{"compound": "MgCdTe2", "space_group": "Cm", "method": "r2SCAN+rVV10", "number of electrons in occupied 4d states per Cd atom": 10, "centre of gravity of the occupied Cd 4d states with respect to the top of the valence band [eV]": -8.00, "number of electrons in occupied 5s states per Te atom": 1.9, "centre of gravity of the occupied Te 5s states with respect to the top of the valence band [eV]": -10.42, "number of electrons in occupied 5p states per Te atom": 5.2, "centre of gravity of the occupied Te 5p states with respect to the top of the valence band [eV]": -1.69}
{"compound": "YCsGeS3", "space_group": "P21/m", "method": "r2SCAN+rVV10", "number of electrons in occupied 3p states per S atom": 4.8, "centre of gravity of the occupied S 3p states with respect to the top of the valence band [eV]": -2.39}
{"compound": "V2W4Al3C3", "space_group": "C2/c", "method": "r²SCAN", "number of electrons in occupied 2p states per C atom": 3.2, "barycentre of the filled part of the C 2p band referenced to the Fermi energy [eV]": -5.96}
{"compound": "rubidium hexabromoantimonate(IV)", "space_group": "Fm-3m", "method": "r2SCAN+rVV10", "number of electrons in occupied 4p states per Rb atom": 6.0, "barycentre of the filled part of the Rb 4p band referenced to the Fermi energy [eV]": -10.52, "number of electrons in occupied 5s states per Sb atom": 1.7, "barycentre of the filled part of the Sb 5s band referenced to the Fermi energy [eV]": -9.19, "number of electrons in occupied 5p states per Sb atom": 2.3, "number of electrons in occupied 4p states per Br atom": 5.4}